Computed values

1. AlSb (F-43m): PBEsol volume of the unit cell (Z = 4) 233.1 Å³
2. Sn<sub>2</sub>SeCTe<sub>5</sub> (No. 156): optB88-vdW volume of the conventional unit cell (Z = 1) 271.1 Å³
3. Na<sub>2</sub>BeGeSb<sub>2</sub> (No. 156): HSE06 unit cell volume (6 atoms) 155.0 Å³, volume per atom 25.84 Å³
4. Cs<sub>2</sub>AgAuTe<sub>2</sub> (No. 187): vdW-DF3-opt1 conventional cell volume 215.5 Å³, number of formula units Z 1
5. Ta<sub>4</sub>Ti<sub>2</sub>C<sub>3</sub> (No. 157): PBEsol unit-cell volume (9 atoms) 119.6 Å³
6. C<sub>6</sub>Cl<sub>2</sub>N<sub>2</sub>S<sub>4</sub> (No. 14): r2SCAN+D4 cell volume V (28 atoms) 469.4 Å³
7. AuNi<sub>3</sub> (No. 221): r2SCAN+rVV10 cell volume V 48.54 Å³, number of formula units Z 1
8. CdHgS2 (P3m1): PBEsol cell volume 100.5 Å³, number of formula units Z 1
9. Co3Ni2Si10 (Immm): GFN1-xTB (tight binding) volume of the conventional unit cell (Z = 2) 421.0 Å³
10. SnGe2S3 (P3m1): r2SCAN (remark: doubtful: it relaxed to a cell whose proportions differ from the given one's by over 8%) unit cell volume 136.6 Å³, number of formula units Z 1
11. CsSbO<sub>3</sub> (No. 163): rev-vdW-DF2 volume of the unit cell (Z = 4) 380.4 Å³, volume per atom 19.02 Å³
12. Sr<sub>4</sub>SiGeO<sub>8</sub> (No. 22): HSE06 unit cell volume 874.0 Å³, number of formula units Z 4
13. MgZn<sub>4</sub>Te<sub>5</sub> (No. 82): PBEsol unit cell volume (20 atoms) 579.0 Å³, volume per atom 28.95 Å³
14. Ba<sub>2</sub>GeVS<sub>6</sub> (No. 164): PBEsol unit cell volume 218.6 Å³, number of atoms in the cell 10
15. Ca<sub>2</sub>Cu<sub>3</sub>AgAs<sub>4</sub> (No. 115): r2SCAN unit cell volume 184.5 Å³, number of atoms in the cell 10, volume per atom 18.45 Å³
16. CaNi<sub>3</sub> (No. 166): r2SCAN conventional cell volume (hexagonal axes) 198.4 Å³, number of formula units Z 3